DFT results

Compound	Symmetry	Functional	Result
monoclinic Al3 As2 Ga1 In1 P3	#8	PET-MAD-S 1.6 (machine-learned potential)	cell volume 447.9 Å³; number of formula units Z 2
triclinic Br3 I1 Nb2 O2	#1	r2SCAN+D3(BJ)	cell volume 192.2 Å³; number of formula units Z 1; volume per atom 24.03 Å³
monoclinic Hf1 O8 Ti3	#12	MACE-MPA-0 (machine-learned potential)	cell volume (24 atoms) 267.9 Å³; volume per atom 11.16 Å³
tetragonal B1 F4 Na1	#82	r²SCAN	cell volume (12 atoms) 145.9 Å³